{"formula": "Li2Ge2Se5", "sg": "Cmc21", "xc": "r²SCAN", "magnetic moment per atom [μ_B/atom]": 0.00}
{"formula": "ordered Sn0.5Ge0.5Se2", "sg": "I-4", "xc": "PET-OMAD-S (machine-learned potential)", "min. optical phonon freq. at Γ (imag. as negative) [1/cm]": 43.27}
{"formula": "TiNbSn", "sg": "Pnma", "xc": "r²SCAN", "E_form [eV atom⁻¹]": -0.31}
{"formula": "RuIr3B", "sg": "P3m1", "xc": "r²SCAN", "r.m.s. velocity on the Fermi surface [10⁵ m/s]": 6.01}